DFT results

Na4ErY3Se8 (R-3m)
functional: r2SCAN+rVV10
energy above the hull (EAH): 0.0 meV atom⁻¹
mass density: 4.80 g/cm^3

Sc6AuIn5 (Cmmm)
functional: r²SCAN
energy above the hull (EAH): 33 meV atom⁻¹
cohesive energy (E_coh): 3.88 eV per atom
mass density: 6.64 g/cm^3
DFT+SOC formation energy: -0.588 eV per atom

Mg3(PO4)2·8H2O (C2/c)
functional: r2SCAN+rVV10
energy above the hull (EAH): 0.0 meV atom⁻¹
cohesive energy (E_coh): 4.31 eV per atom
mass density: 2.22 g/cm^3
expt.: density 2.195 g/cm³ (bobierrite, synthetic)

KFeBr3 (Pnma)
functional: r2SCAN+U+rVV10
energy above the hull (EAH): 0.0 meV atom⁻¹
mass density: 4.08 g/cm^3